Calculated properties

TM gives VWMoSi6 in Fmm2 a density of states within about 0.2 eV of the Fermi level of 0.323 states/eV per atom. DFT-PBEsol predicts that the (101) surface of V2Fe3Al in P4/mmm (10.8 Å film) has a density of states within about 0.2 eV of the Fermi level of 0.737 states/eV per atom, a spin polarisation near the Fermi level of -10.99 % and a largest spin moment on one atom of 1.813 μB. DFT (LDA) gives Hf3S5Te in P3m1 (under +1.5% shear between [11-20] and [0001]) a density of states within about 0.2 eV of the Fermi level of 0.199 states/eV per atom. DFT-PBEsol predicts that NbMoSi(10-10) surface in P-62m (11.9 Å thick film) has a density of states within about 0.2 eV of the Fermi level of 0.597 states/eV per atom. PBEsol+SOC predicts that Ni5CuAl4 in P4/mmm (remark: doubtful) has a density of states within about 0.2 eV of the Fermi level of 0.487 states/eV per atom. hybrid DFT (HSE06) gives Ti2Rh in I4/mmm a density of states within about 0.2 eV of the Fermi level of 0.321 states/eV per atom and a mean Fermi velocity of 5.460 10⁵ m/s. DFT (r2SCAN) predicts that Cu3Ga2Sb in P4/mmm has a density of states within about 0.2 eV of the Fermi level of 0.378 states/eV per atom. SCAN predicts that GaAl2N2P in P3m1 (-2.25% uniaxial strain along [11-20]) has a density of states within about 0.2 eV of the Fermi level of 0.065 states/eV per atom.